Calculated properties

Within rev-vdW-DF2, LiCaCl3 in Cmc21 (+3.38% shear strain between [001] and [010]) is found to have a strain energy per atom of 1.125 meV atom⁻¹ and a tangential stress of 0.478 GPa.
Within DFT-r2SCAN, Mg$_{2}$SiO$_{4}$ in No. 164 (+3.6% [11-20] uniaxial strain, lateral dimensions fixed) is found to have a strain energy per atom of 7.050 meV atom⁻¹ and a uniaxial normal stress (compression negative) of 5.678 GPa.
Fe$_{5}$Si in No. 164 (biaxially strained by -0.5% in the (0001) plane) was studied in PET-OMat-S (machine-learned potential), where its strain energy per atom equals 0.703 meV atom⁻¹ and its mean biaxial stress (tension positive) equals -2.040 GPa.
Within DFT-PBEsol, ScInGa$_{2}$N$_{4}$ in No. 166 (biaxially strained by +1.2% in the (0001) plane) is found to have a strain energy per atom of 4.384 meV atom⁻¹ and a mean biaxial stress (tension positive) of 5.521 GPa.
Sn$_{2}$Ge$_{7}$Si$_{3}$ in No. 156 (shear strain of +1.5% between the [1-100] and [11-20] directions) was studied in r²SCAN+SOC, where its strain energy per atom equals 0.811 meV atom⁻¹ and its tangential stress equals 0.728 GPa.
Ge$_{3}$Si$_{7}$ in No. 44 (+0.5% axial strain in the [010] direction) was studied in DFT-PBEsol, where its strain energy per atom equals 0.241 meV atom⁻¹ and its uniaxial normal stress (compression negative) equals 0.742 GPa.
Within MACE-MPA-0 (machine-learned potential), Ca4ZnO5 in I4 (+1% biaxial strain in the (001) plane) is found to have a strain energy per atom of 1.810 meV atom⁻¹ and a mean biaxial stress (tension positive) of 2.109 GPa.
Within MACE-MPA-0 (machine-learned potential), IrRhZnGa in F-43m (-1.5% biaxial strain in the (110) plane) is found to have a strain energy per atom of 7.073 meV atom⁻¹ and a mean biaxial stress (tension positive) of -5.673 GPa.
Within DFT (LDA), GeSi$_{7}$ in No. 156 (biaxially strained by -1% in the (10-10) plane) is found to have a strain energy per atom of 2.761 meV atom⁻¹ and a mean biaxial stress (tension positive) of -2.171 GPa.
Within DFT-PBEsol, ZrSi2C3 in Imm2 (+3% uniaxial strain along [010]) is found to have a strain energy per atom of 5.939 meV atom⁻¹ and a uniaxial normal stress (compression negative) of 5.220 GPa.
Within PET-MAD-S 1.6 (machine-learned potential), wurtzite AlAs in P63mc (+1.2% uniaxial strain along [0001]) is found to have a strain energy per atom of 1.317 meV atom⁻¹ and a uniaxial normal stress (compression negative) of 1.573 GPa.
Within DFT-r2SCAN, chalcopyrite ZnSnAs$_{2}$ (-2.4% [001] uniaxial strain, lateral dimensions fixed) is found to have a strain energy per atom of 4.362 meV atom⁻¹ and a uniaxial normal stress (compression negative) of -2.345 GPa.
BeZn$_{4}$S$_{4}$Te in No. 160 (-2.4% axial strain in the [11-20] direction) was studied in DFT-r2SCAN, where its strain energy per atom equals 3.484 meV atom⁻¹ and its uniaxial normal stress (compression negative) equals -2.336 GPa.
wolframite-type ScNbO$_{4}$ in No. 13 (+2% [001] uniaxial strain, lateral dimensions fixed) was studied in MACE-MPA-0+D3(BJ) (machine-learned potential), where its strain energy per atom equals 4.065 meV atom⁻¹ and its uniaxial normal stress (compression negative) equals 5.455 GPa.
InVO4 in Cmcm (+1.6% uniaxial strain along [100]) was studied in DFT-PBEsol, where its strain energy per atom equals 1.510 meV atom⁻¹ and its uniaxial normal stress (compression negative) equals 2.250 GPa.
Within MACE-MPA-0 (machine-learned potential), RbY$_{2}$TlSe$_{4}$ in No. 187 ((11-20) in-plane biaxial strain of +2%, no out-of-plane cell relaxation) is found to have a strain energy per atom of 6.211 meV atom⁻¹ and a mean biaxial stress (tension positive) of 1.557 GPa.
Within SevenNet-l3i5 (machine-learned potential), GaS in No. 58 (+2% axial strain in the [100] direction) is found to have a strain energy per atom of 0.498 meV atom⁻¹ and a uniaxial normal stress (compression negative) of 0.321 GPa.
MgCN$_{2}$ in No. 166 ((11-20) in-plane biaxial strain of +2%, no out-of-plane cell relaxation) was studied in DFT-r2SCAN, where its strain energy per atom equals 8.280 meV atom⁻¹ and its mean biaxial stress (tension positive) equals 6.263 GPa.
KMnCl$_{3}$ in No. 221 ((111) in-plane biaxial strain of -3%, no out-of-plane cell relaxation) was studied in DFT-PBEsol (remark: doubtful: two programs disagree under PBEsol), where its strain energy per atom equals 15.28 meV atom⁻¹.
Pb3SSe2 in P-3m1 (+0.75% biaxial strain in the (0001) plane) was studied in DFT-PBEsol, where its strain energy per atom equals 0.657 meV atom⁻¹ and its mean biaxial stress (tension positive) equals 0.567 GPa.
Ru$_{4}$Cu$_{3}$Al$_{3}$ in No. 8 ((001) in-plane biaxial strain of +1.6%, no out-of-plane cell relaxation) was studied in PET-OMat-S (machine-learned potential), where its strain energy per atom equals 7.517 meV atom⁻¹ and its mean biaxial stress (tension positive) equals 5.477 GPa.
Within N12, CdHg$_{4}$Se$_{5}$ in No. 82 (biaxially strained by -4.5% in the (001) plane) is found to have a strain energy per atom of 16.73 meV atom⁻¹ and a mean biaxial stress (tension positive) of -2.031 GPa.
Within PET-OMat-S+D3(BJ) (machine-learned potential), Hf$_{2}$CN$_{4}$ in No. 164 (biaxially strained by +2% in the (0001) plane) is found to have a strain energy per atom of 9.983 meV atom⁻¹ and a mean biaxial stress (tension positive) of 6.294 GPa.
MgZnSe2 in P3m1 (-3% uniaxial strain along [0001]) was studied in DFT-r2SCAN, where its strain energy per atom equals 5.573 meV atom⁻¹ and its uniaxial normal stress (compression negative) equals -2.348 GPa.